First-principles data

Within r²SCAN+rVV10, CuSn2Sb3 (Cc) is found to have a r2SCAN+rVV10 work of adhesion to MgO(001) of 0.33 J/m2.
Within r²SCAN+rVV10, monoclinic NbTe2 (#12) is found to have a r2SCAN+rVV10 work of adhesion to MgO(001) of 0.35 J/m2 and a r2SCAN+rVV10 interface energy with MgO(001) of 1.15 J/m2.